HSE06+D3(BJ) run on monoclinic C10H4F3NO2S (P21/c), at 8 GPa finished: computed smallest direct gap = 3.638 eV
r2SCAN meta-GGA run on (20-1)-oriented monoclinic Nb2MnSe4 surface (C2/m), Se termination above Se and Nb finished: surface energy = 0.3 J/m2
HSE06 hybrid DFT run on vacancy-ordered double perovskite cesium hexabromotellurate(IV) (Fm-3m) finished: electronic permittivity = 3.92, refractive index = 1.98, birefringence = 0.000, reflectance below the gap = 0.108, electronic polarisability = 37.7 Å³ per formula unit
r²SCAN + spin-orbit coupling run on tetragonal CrCdRb2Cl6 (I4/mmm) finished: magnetic anisotropy constant = 0.20 MJ/m³, magnetic anisotropy energy = 0.34 meV per magnetic atom, spin magnetisation = 0.18 T
DFT (PBEsol) run on tetragonal CuCo8 (I4/mmm) (remark: without LO-TO splitting) finished: top optical phonon = 278 cm-1
r²SCAN+rVV10 run on monoclinic HfRb2Se3 (C2/c) finished: bulk modulus = 24 GPa
r²SCAN+rVV10 run on monoclinic K4OSe (P21/c) finished: energy above hull = 72 meV/atom, cohesive energy = 2.72 eV/atom, density = 2.37 g/cm³
r²SCAN+rVV10 with HSE06 band edges run on rock-salt lithium fluoride (100) on tetragonal AlGaAs2(001) [zincblende (100)] finished: valence offset (film less substrate) = -5.68 eV, conduction offset (film less substrate) = 4.42 eV